{"compound": "TiNb2Ge", "space_group": "Cmcm, orthorhombic", "method": "DFT (PBEsol)", "unit cell volume [Å³]": 260.4, "number of formula units Z": 4}
{"compound": "AgCu2SbTe4", "space_group": "I-42m, tetragonal", "method": "SevenNet-l3i5 (machine-learned potential)", "unit cell volume [Å³]": 487.0, "number of formula units Z": 2}
{"compound": "fcc Ti", "method": "DFT (r2SCAN)", "volume of the unit cell (4 atoms) [Å³]": 69.32, "volume per atom [Å³]": 17.33}
{"compound": "Sr2Ni", "space_group": "C2/m, monoclinic", "method": "r²SCAN+rVV10", "unit cell volume [Å³]": 439.1, "number of atoms in the cell": 12}
{"compound": "Cd2MgS2Te", "space_group": "P3m1, trigonal", "method": "PET-OMAD-S (machine-learned potential)", "unit cell volume (Z = 1) [Å³]": 162.2}
{"compound": "YTeF", "space_group": "P63/mmc", "method": "hybrid DFT (HSE06)", "volume of the unit cell (12 atoms) [Å³]": 293.8}
{"compound": "Co2NiSi6", "space_group": "I4/mmm", "method": "DFT (PBE)", "cell volume V (18 atoms) [Å³]": 232.6}
{"compound": "MgMnPt2O6", "space_group": "R3, rhombohedral", "method": "r²SCAN+U", "cell volume (hexagonal axes, Z = 3) [Å³]": 333.3, "volume per atom [Å³]": 11.11}
{"compound": "HfSnS3Te", "space_group": "P3m1", "method": "rVV10", "unit cell volume [Å³]": 154.5, "number of atoms in the cell": 6}
{"compound": "Zr5Te4", "space_group": "I4/m, tetragonal", "method": "DFT (r2SCAN)", "unit-cell volume [Å³]": 457.9, "number of formula units Z": 2}
{"compound": "Ge(TeO3)2", "space_group": "P2_1/c, monoclinic", "method": "hybrid DFT (HSE06)", "cell volume V (18 atoms) [Å³]": 278.5}
{"compound": "VPtTe4", "space_group": "P2/m", "method": "PBE+D3(BJ)", "unit cell volume [Å³]": 148.2, "number of atoms in the cell": 6}
{"compound": "Nb2WCo4Ag", "space_group": "Pmmm, orthorhombic", "method": "PET-OMat-S (machine-learned potential)", "cell volume V [Å³]": 110.5, "number of formula units Z": 1}
{"compound": "MgRh2Zn2", "space_group": "P4/mbm, tetragonal", "method": "DFT (PBEsol)", "cell volume V [Å³]": 144.0, "number of atoms in the cell": 10}
{"compound": "LiV2F6", "space_group": "R3, rhombohedral", "method": "r²SCAN+U", "conventional cell volume (hexagonal axes) [Å³]": 314.0, "number of atoms in the cell": 27, "volume per atom [Å³]": 11.63}
{"compound": "In7Sn", "space_group": "P-6m2, hexagonal", "method": "PET-MAD-S 1.6 (machine-learned potential)", "conventional cell volume [Å³]": 209.6, "number of atoms in the cell": 8}
{"compound": "V4NbSi4", "space_group": "I4/m, tetragonal", "method": "DFT (PBEsol)", "conventional cell volume [Å³]": 250.4, "number of atoms in the cell": 18}
{"compound": "LaBiRuO5", "space_group": "Imm2, orthorhombic", "method": "r²SCAN+rVV10", "conventional cell volume (16 atoms) [Å³]": 223.4}
{"compound": "NaRuF5", "space_group": "C2/c", "method": "DFT (r2SCAN)", "cell volume V (Z = 4) [Å³]": 410.8}
{"compound": "Pt2Ni", "space_group": "P-3m1, trigonal", "method": "DFT (PBEsol)", "unit cell volume [Å³]": 41.15, "number of atoms in the cell": 3}
{"compound": "In3Ga2Al2Sb7", "space_group": "I-4m2, tetragonal", "method": "vdW-DF3-opt1", "unit cell volume (Z = 2) [Å³]": 880.4}
{"compound": "BaSnN2", "space_group": "R-3m", "method": "r²SCAN+rVV10", "conventional cell volume (hexagonal axes, 12 atoms) [Å³]": 189.0}
{"compound": "Ca2TiSnO6", "space_group": "Pmm2, orthorhombic", "method": "DFT (PBEsol)", "unit cell volume (10 atoms) [Å³]": 125.2}
{"compound": "Au14SnGe", "space_group": "Amm2, orthorhombic", "method": "DFT (r2SCAN)", "unit cell volume [Å³]": 573.8, "number of formula units Z": 2}
{"compound": "AlGa2P3", "space_group": "I-4m2, tetragonal", "method": "DFT (PBEsol)", "volume of the unit cell [Å³]": 242.6, "number of formula units Z": 2, "volume per atom [Å³]": 20.22}
{"compound": "RbSc(SeO3)2", "space_group": "P6_3mc, hexagonal", "method": "r²SCAN+rVV10", "volume of the conventional unit cell [Å³]": 323.4, "number of atoms in the cell": 20}
{"compound": "LiAgCrO4", "space_group": "I-4", "method": "MACE-MPA-0 (machine-learned potential)", "unit cell volume (Z = 2) [Å³]": 218.5}
{"compound": "W", "space_group": "Im-3m", "method": "LAK", "unit cell volume [Å³]": 33.00, "number of atoms in the cell": 2}
{"compound": "BaFe2Se3", "space_group": "Pnma, orthorhombic", "method": "SevenNet-0 (machine-learned potential)", "remark": "not the ground state", "unit cell volume (Z = 4) [Å³]": 605.6}
{"compound": "B2 ScAl", "method": "AM05", "unit cell volume [Å³]": 37.46, "number of atoms in the cell": 2}
{"compound": "HfIrGe", "space_group": "P6_3mc, hexagonal", "method": "DFT (r2SCAN)", "unit cell volume (6 atoms) [Å³]": 103.0}
{"compound": "DyVO4", "space_group": "I4_1/amd, tetragonal", "method": "DFT (r2SCAN)", "cell volume V [Å³]": 318.0, "number of formula units Z": 4, "volume per atom [Å³]": 13.25}